Computed values

With r2SCAN meta-GGA, we obtain for SrCa3S4 [P4/mmm] (-1.5% uniaxial strain along [110]) a lowest q = 0 optical phonon frequency ν_opt (minus sign if imaginary) of 74.65 cm⁻¹, a one-third of the trace of the high-frequency dielectric tensor of 4.524 and an orientationally averaged refractive index in the long-wavelength limit of 2.127.
Calculations on orthorhombic Ti3NiPd2Ge3 [Amm2] (uniaxial [100] strain of +4.5%) with r2SCAN meta-GGA yield a lowest q = 0 optical phonon frequency ν_opt (minus sign if imaginary) of 80.57 cm⁻¹.
With HSE06 hybrid DFT, we obtain for triclinic Zn3CdBi2P2N8 [P1] a lowest q = 0 optical phonon frequency ν_opt (minus sign if imaginary) of 79.20 cm⁻¹.
Calculations on monoclinic Pb2CrSbO6 [C2/m] with r2SCAN meta-GGA yield a lowest q = 0 optical phonon frequency ν_opt (minus sign if imaginary) of 24.80 cm⁻¹.
With r2SCAN meta-GGA, we obtain for monoclinic LaTaO4 [C2/c] a lowest q = 0 optical phonon frequency ν_opt (minus sign if imaginary) of 99.23 cm⁻¹, a direction-averaged lattice contribution to the thermal conductivity at 300 K of 3.818 W/mK and a κl,avg (300 K, no isotope scattering) of 3.820 W/mK.
With DFT-LDA, we obtain for trigonal Rh2In3 [P-3m1] a lowest q = 0 optical phonon frequency ν_opt (minus sign if imaginary) of 108.6 cm⁻¹.
Calculations on rhombohedral K2PbSe2O8 [R-3m] with DFT (PBEsol) yield a lowest q = 0 optical phonon frequency ν_opt (minus sign if imaginary) of -29.78 cm⁻¹, a one-third of the trace of the high-frequency dielectric tensor of 3.315, an orientationally averaged refractive index in the long-wavelength limit of 1.821 and a birefringence (ne − no) of -0.120.
Calculations on monoclinic Cu4Zr2Se3S3 [Cm] (ε_biax = -4.5% in the (001) plane) with r2SCAN meta-GGA yield a lowest q = 0 optical phonon frequency ν_opt (minus sign if imaginary) of 31.86 cm⁻¹.
Calculations on orthorhombic Mg3Zn2Cu [Cmmm] (using the Mg3Au2Cu cell parameters) with HSE06 hybrid DFT yield a lowest q = 0 optical phonon frequency ν_opt (minus sign if imaginary) of 40.48 cm⁻¹.
With HSE06 hybrid DFT, we obtain for monoclinic Cu2Ga2STe3 [C2] ([100], [010] shear strain component = +3.6%) a lowest q = 0 optical phonon frequency ν_opt (minus sign if imaginary) of 61.14 cm⁻¹.
With DFT (PBEsol), we obtain for orthorhombic TiW2Pt [Ama2] a lowest q = 0 optical phonon frequency ν_opt (minus sign if imaginary) of 67.25 cm⁻¹.
With GFN1-xTB (tight binding), we obtain for r-BN [R3m] (ε_biax = -1% in the (0001) plane) a lowest q = 0 optical phonon frequency ν_opt (minus sign if imaginary) of 622.7 cm⁻¹.
With r2SCAN meta-GGA, we obtain for Rb2CrBr4 [I4/mmm] (on the lattice of Rb2CrCl4) a lowest q = 0 optical phonon frequency ν_opt (minus sign if imaginary) of 54.94 cm⁻¹.
With DFT (PBEsol), we obtain for monoclinic Sr3Al2As4 [C2/c] (under biaxial strain of +1.5% in the (100) plane, other dimensions fixed) a lowest q = 0 optical phonon frequency ν_opt (minus sign if imaginary) of 51.26 cm⁻¹.
Calculations on rhombohedral Ba4As2BrI [R-3m] with SevenNet-0 (machine-learned potential) yield a lowest q = 0 optical phonon frequency ν_opt (minus sign if imaginary) of 26.23 cm⁻¹.
With r2SCAN meta-GGA, we obtain for monoclinic Cd2Zn2Se3Te [Pm] ([001], [010] shear strain component = +4.5%) a lowest q = 0 optical phonon frequency ν_opt (minus sign if imaginary) of 34.77 cm⁻¹.
Calculations on trigonal CdZn5S4Se2 [P3m1] with HSE06 hybrid DFT yield a lowest q = 0 optical phonon frequency ν_opt (minus sign if imaginary) of 32.79 cm⁻¹.
Calculations on tetragonal Ag2AlBSe4 [I-4] with r2SCAN meta-GGA yield a lowest q = 0 optical phonon frequency ν_opt (minus sign if imaginary) of 25.02 cm⁻¹, a direction-averaged lattice contribution to the thermal conductivity at 300 K of 0.825 W/mK, a c-axis component of the lattice thermal conductivity tensor at 300 K of 0.693 W/mK and a κl,avg (300 K, no isotope scattering) of 0.834 W/mK.
With DFT (PBEsol), we obtain for tetragonal In3P2Sb [I-4m2] (at 2 GPa) a lowest q = 0 optical phonon frequency ν_opt (minus sign if imaginary) of 36.27 cm⁻¹, a direction-averaged lattice contribution to the thermal conductivity at 300 K of 10.47 W/mK, an in-plane (⊥ c) lattice thermal conductivity at 300 K of 12.30 W/mK and a κl,avg (300 K, no isotope scattering) of 10.50 W/mK.
Calculations on beta-BeO (uniaxial [100] strain of +1.5%) with r²SCAN+D3(BJ) yield a lowest q = 0 optical phonon frequency ν_opt (minus sign if imaginary) of 189.5 cm⁻¹, a one-third of the trace of the high-frequency dielectric tensor of 2.889 and an orientationally averaged refractive index in the long-wavelength limit of 1.700. As measured, unstrained BeO (P63mc) has an electronic permittivity of 2.95 (square of refractive index). As measured, unstrained BeO (hexagonal, P63mc) has a refractive index of 1.72 (at 589 nm).
Calculations on TaO [R-3m] (at 8 GPa) with r2SCAN meta-GGA yield a lowest q = 0 optical phonon frequency ν_opt (minus sign if imaginary) of 222.9 cm⁻¹.
With r2SCAN meta-GGA, we obtain for tetragonal YBaCuFeO5 [P4mm] (uniaxial [001] strain of +2%) (remark: not the ground state) a lowest q = 0 optical phonon frequency ν_opt (minus sign if imaginary) of 87.66 cm⁻¹.
With r2SCAN meta-GGA, we obtain for rhombohedral In2GeS [R-3m] a lowest q = 0 optical phonon frequency ν_opt (minus sign if imaginary) of 82.49 cm⁻¹.
With HSE06 hybrid DFT, we obtain for monoclinic ordered AlP0.625Sb0.375 [Pm] a lowest q = 0 optical phonon frequency ν_opt (minus sign if imaginary) of 49.08 cm⁻¹.
Calculations on tetragonal Pd2Cu2Zn [I4/mmm] with PET-OMat-S (machine-learned potential) yield a lowest q = 0 optical phonon frequency ν_opt (minus sign if imaginary) of 105.3 cm⁻¹.
Calculations on BaZrN2 [P4/nmm] (at 16 GPa) with BLYP yield a lowest q = 0 optical phonon frequency ν_opt (minus sign if imaginary) of 88.13 cm⁻¹.
Calculations on Zr3CuZn2 [P4/mmm] (on the lattice of Ti3CuZn2) with r2SCAN meta-GGA yield a lowest q = 0 optical phonon frequency ν_opt (minus sign if imaginary) of 104.3 cm⁻¹.
Calculations on orthorhombic PdSe2F [C222_1] with HSE06 hybrid DFT yield a lowest q = 0 optical phonon frequency ν_opt (minus sign if imaginary) of 57.40 cm⁻¹.
Calculations on orthorhombic CoAsS [Pmn2_1] ([010], [001] shear strain component = +3.6%) with CHGNet 0.3.0 (machine-learned potential) yield a lowest q = 0 optical phonon frequency ν_opt (minus sign if imaginary) of 77.79 cm⁻¹.
Calculations on hexagonal AlAgZn [P-6m2] (using the MgAgZn cell parameters) with DFT (PBEsol) yield a lowest q = 0 optical phonon frequency ν_opt (minus sign if imaginary) of -28.83 cm⁻¹.
Calculations on Ag2HgSiS4 [I-42m] with PET-OMat-S (machine-learned potential) yield a lowest q = 0 optical phonon frequency ν_opt (minus sign if imaginary) of 30.96 cm⁻¹, a direction-averaged lattice contribution to the thermal conductivity at 300 K of 0.571 W/mK, an in-plane (⊥ c) lattice thermal conductivity at 300 K of 0.602 W/mK, a c-axis component of the lattice thermal conductivity tensor at 300 K of 0.510 W/mK and a κl,avg (300 K, no isotope scattering) of 0.572 W/mK.
Calculations on CoSn4 [Ccce] with DFT (PBEsol) yield a lowest q = 0 optical phonon frequency ν_opt (minus sign if imaginary) of 49.44 cm⁻¹.